Computed values

AcMgPTe (space group P2₁/c) by r2SCAN → total spin moment per formula unit 0.00 μB
SiO₂ (silica) (space group Ibam) by r2SCAN → total spin moment per formula unit 0.00 μB
Fe₆BGe₂ (space group P6̄2m) by r2SCAN+rVV10 → total spin moment per formula unit 13.66 μB
MgSc₆C₂O₆ (space group Cmcm) by r2SCAN → total spin moment per formula unit 0.00 μB
ilmenite-type zinc metagermanate (space group R3̄) by HSE06 → total spin moment per formula unit 0.00 μB
Y5Zr (space group Cmmm) by r2SCAN → total spin moment per formula unit 0.00 μB
Zn2VO4 (space group C2/m) by HSE06 → total spin moment per formula unit 1.00 μB
Cu₂NpI₆ (space group C2/m) by r2SCAN+rVV10 → total spin moment per formula unit 3.03 μB
Ni₂Al₂O₂(AsO₃)(AsO₄) (space group P2₁/m) by r2SCAN+U → total spin moment per formula unit 0.00 μB
LaScSnO5 (space group Pbam) by r2SCAN+rVV10 → total spin moment per formula unit 0.00 μB
Na₂ZnSi₂P₄ (space group P4̄m2) by r2SCAN+rVV10 → total spin moment per formula unit 0.00 μB
VSe2 (space group R3m) by r2SCAN+D3(BJ)-ATM (remark: other calculations of this phase find no net moment) → total spin moment per formula unit 1.00 μB
GdIr₂Ga₂ (space group I4/mmm) by AM05+U (remark: another spin order may be lower) → total spin moment per formula unit 7.22 μB
MgFeCr₄O₈ (space group Imm2) by PBE+U (remark: another spin order may be lower) → total spin moment per formula unit 4.00 μB
tetragonal ZrOS (space group P4/nmm) by r2SCAN → total spin moment per formula unit 0.00 μB
KGd₂Cu₃S₅ (space group Cmcm) by PBE+U (remark: another spin order may be lower) → total spin moment per formula unit 14.00 μB
Na₂Hg₂Te₃ (space group I2₁3) by HSE06+D3 → total spin moment per formula unit 0.00 μB
Ba₄MnCuSi₆ (space group Fmm2) by HSE06 (remark: not the ground state) → total spin moment per formula unit 4.28 μB
FeCo2PdNi4 (space group P-4m2) by r2SCAN+rVV10 (remark: another spin order may be lower) → total spin moment per formula unit 9.80 μB
CsNiO₂ (space group C2/m) by r2SCAN+U (remark: the magnetic order is undecided) → total spin moment per formula unit 1.0 μB
BaLu₇W₈O₃₂ (space group P1) by r2SCAN+U (remark: the magnetic order is undecided) → total spin moment per formula unit 7.00 μB
Cr₂TaHfC₄ (space group P2/m) by HSE06 (remark: not the ground state) → total spin moment per formula unit 4.84 μB
HfWTi₂O₈ (space group Cmmm) by HSE06 (remark: another spin order may be lower) → total spin moment per formula unit 2.00 μB
Ga(NH₃)F₂ (space group P1) by r2SCAN+D4 → total spin moment per formula unit 0.00 μB